Computed values

Compound	Symmetry	Method	Unit cell volume [Å³]	Number of formula units Z
Sn3S2Se	Immm	r²SCAN	305.5	2